DFT results

[r²SCAN] Ca3SiN in Pm-3m: unit-cell volume = 109.6 Å³, number of formula units Z = 1
[DFT-LDA] Al2Li2Se3Te in C2: unit cell volume (16 atoms) = 378.4 Å³
[SevenNet-0+D3(BJ) (machine-learned potential)] BaGa2B2O7 in R32: cell volume (hexagonal axes) = 570.8 Å³, number of formula units Z = 3, volume per atom = 15.85 Å³
[GGA-PBE] Ga2InP2Sb in P3m1: cell volume V = 154.0 Å³, number of formula units Z = 1
[rev-vdW-DF2] sulfur (S) in R-3: unit cell volume (hexagonal axes, 18 atoms) = 410.8 Å³
[GGA-PBEsol] CuInGa4S8 in P-42m: cell volume (Z = 1) = 290.8 Å³
[CHGNet 0.3.0 (machine-learned potential)] InPr3N in Pm-3m: unit-cell volume = 132.8 Å³, number of atoms in the cell = 5, volume per atom = 26.56 Å³
[SevenNet-0 (machine-learned potential)] Pd2Ta3 in I4/mmm: cell volume V (10 atoms) = 170.4 Å³